DFT results

Calculations on Cmcm LaRh(010) on Pnma Sr2Ge(001) with r²SCAN+rVV10 yield a d_min (film–substrate) of 2.73 Å and an interface dipole Δ of 0.42 eV. Calculations on Ru2CuAl (space group Fm-3m) with DFT (r2SCAN) yield a DOS within ~0.2 eV of E_F of 1.159 states/eV per atom, an average Fermi velocity of 3.704 10⁵ m/s, an unscreened plasma energy averaged over polarisation directions of 6.711 eV and a mean ρ_0 × λ over crystal directions of 5.271 10⁻¹⁶ Ω m². Calculations on Na2ZrOsO6 (space group Fm-3m) with DFT (r2SCAN) yield an unscreened free-carrier plasma energy ħω_p of 2.21 eV, a lowest volume plasmon energy E_p of 0.79 eV, a width of the transparency window above the plasmon of 0.00 eV, a solar absorptance at zero transmittance of 64 %, a VLT (10 nm film) of 86 % and an average interband contribution to Im(ε) in the 800–2500 nm range of 8.2. With derived from the Boltzmann equation for a metal (on r²SCAN's electron-phonon coupling, with PBEsol's spin-orbit correction), we obtain for OsIr3Al4 (space group #229) (spin-orbit: if heavy) an electronic thermal conductivity at 300 K of 312 W m-1 K-1.